First-principles data

Crystal  Space group  Functional  Remark  Result
K3SbS4 (potassium thioantimonate)  I-43m, no. 217  r2SCAN+rVV10  has imaginary modes  largest imaginary phonon frequency -39 1/cm; phonon cut-off frequency ν_max 378 1/cm; frequency of the uppermost LO branch as q → 0 378 1/cm
In(SeO3)F  P2_1/m, no. 11  r²SCAN  has imaginary modes  largest imaginary phonon frequency -47 1/cm; phonon cut-off frequency ν_max 879 1/cm; frequency of the uppermost LO branch as q → 0 879 1/cm
GaTiVO6  P4_2nm, no. 102  r²SCAN  has imaginary modes  largest imaginary phonon frequency -219 1/cm; phonon cut-off frequency ν_max 826 1/cm
NiAs-type molybdenum mononitride  -  r²SCAN  has imaginary modes  largest imaginary phonon frequency -225 1/cm; phonon cut-off frequency ν_max 610 1/cm
WMoS4  Amm2, no. 38  r2SCAN+rVV10  has imaginary modes  largest imaginary phonon frequency -19 1/cm; phonon cut-off frequency ν_max 463 1/cm
BiP5  P2_1/m, no. 11  r²SCAN  has imaginary modes  largest imaginary phonon frequency -42 1/cm
CsCl-type indium monotelluride  -  r2SCAN+rVV10  has imaginary modes  largest imaginary phonon frequency -112 1/cm; phonon cut-off frequency ν_max 87 1/cm
Y4Si2O7S3  I4_1/amd, no. 141  r²SCAN  has imaginary modes  largest imaginary phonon frequency -24 1/cm; phonon cut-off frequency ν_max 1061 1/cm; frequency of the uppermost LO branch as q → 0 1061 1/cm
MnInZrF7  Cmcm, no. 63  r2SCAN+U  has imaginary modes  largest imaginary phonon frequency -66 1/cm; phonon cut-off frequency ν_max 587 1/cm
BaNd2CoO5  Immm, no. 71  r2SCAN+U  has imaginary modes  largest imaginary phonon frequency -55 1/cm; phonon cut-off frequency ν_max 744 1/cm; frequency of the uppermost LO branch as q → 0 744 1/cm
PbTiO3 (PTO)  Imma, no. 74  r²SCAN  has imaginary modes  largest imaginary phonon frequency -171 1/cm; phonon cut-off frequency ν_max 802 1/cm
BaAg4Br6  I-42m, no. 121  r2SCAN+rVV10  has imaginary modes  largest imaginary phonon frequency -22 1/cm; phonon cut-off frequency ν_max 186 1/cm; frequency of the uppermost LO branch as q → 0 186 1/cm
Ba2TiVS6  P-3m1, no. 164  r²SCAN  has imaginary modes  largest imaginary phonon frequency -156 1/cm
SrLaCuSe2S  Cmcm  r2SCAN+rVV10  has imaginary modes  largest imaginary phonon frequency -23 1/cm; phonon cut-off frequency ν_max 293 1/cm; frequency of the uppermost LO branch as q → 0 293 1/cm
Ca5Cu6O12  P2/c, no. 13  r²SCAN  has imaginary modes  largest imaginary phonon frequency -335 1/cm
KAg2SbS4  I-42m  r2SCAN+rVV10  has imaginary modes  largest imaginary phonon frequency -11 1/cm; phonon cut-off frequency ν_max 392 1/cm; frequency of the uppermost LO branch as q → 0 392 1/cm
BaSc2(SeO3)4  P-1, no. 2  r²SCAN  has imaginary modes  largest imaginary phonon frequency -16 1/cm; phonon cut-off frequency ν_max 894 1/cm
Ba3ScB9O18  P6_3/m, no. 176  r²SCAN  has imaginary modes  largest imaginary phonon frequency -36 1/cm; phonon cut-off frequency ν_max 1552 1/cm
Mn(CO3)(SO4)  P2_1/m, no. 11  r2SCAN+U+rVV10  has imaginary modes  largest imaginary phonon frequency -83 1/cm; phonon cut-off frequency ν_max 1782 1/cm; frequency of the uppermost LO branch as q → 0 1770 1/cm
Cu3SiO4  I-42m, no. 121  r²SCAN  has imaginary modes  largest imaginary phonon frequency -147 1/cm
AgV2AsO8  P-3m1, no. 164  r²SCAN  has imaginary modes  largest imaginary phonon frequency -113 1/cm; phonon cut-off frequency ν_max 1047 1/cm; frequency of the uppermost LO branch as q → 0 1047 1/cm
BiCuW2O8  P-1, no. 2  r²SCAN  has imaginary modes  largest imaginary phonon frequency -24 1/cm; phonon cut-off frequency ν_max 905 1/cm
SrYAgS3  C2/m, no. 12  r²SCAN  has imaginary modes  largest imaginary phonon frequency -18 1/cm; phonon cut-off frequency ν_max 314 1/cm; frequency of the uppermost LO branch as q → 0 314 1/cm
Li3IrH6  Pnma, no. 62  r²SCAN  has imaginary modes  largest imaginary phonon frequency -189 1/cm; phonon cut-off frequency ν_max 2235 1/cm; frequency of the uppermost LO branch as q → 0 2234 1/cm
Mn2P3O10  P2_1/m, no. 11  r2SCAN+U  has imaginary modes  largest imaginary phonon frequency -151 1/cm
LaAg(SO4)2  P-3m1  r²SCAN  has imaginary modes  largest imaginary phonon frequency -66 1/cm; phonon cut-off frequency ν_max 1219 1/cm; frequency of the uppermost LO branch as q → 0 1214 1/cm
Cs2CeI4Br2  C2/m  r2SCAN+rVV10  has imaginary modes  largest imaginary phonon frequency -15 1/cm; phonon cut-off frequency ν_max 223 1/cm; frequency of the uppermost LO branch as q → 0 223 1/cm
beta-iron(II) molybdate  -  r2SCAN+U  has imaginary modes  largest imaginary phonon frequency -94 1/cm; phonon cut-off frequency ν_max 991 1/cm; frequency of the uppermost LO branch as q → 0 986 1/cm
SrIn2CrF8  P-1  r2SCAN+U  has imaginary modes  largest imaginary phonon frequency -12 1/cm; phonon cut-off frequency ν_max 565 1/cm; frequency of the uppermost LO branch as q → 0 565 1/cm
paraelectric hexagonal yttrium manganite  P6_3/mmc, no. 194  r2SCAN+U  has imaginary modes  largest imaginary phonon frequency -126 1/cm; phonon cut-off frequency ν_max 775 1/cm
Li2RhF6 (lithium hexafluororhodate(IV))  P4_2/mnm, no. 136  r²SCAN  has imaginary modes  largest imaginary phonon frequency -483 1/cm
YBi2O4F  P4/mmm, no. 123  r²SCAN  has imaginary modes  largest imaginary phonon frequency -84 1/cm; phonon cut-off frequency ν_max 617 1/cm; frequency of the uppermost LO branch as q → 0 581 1/cm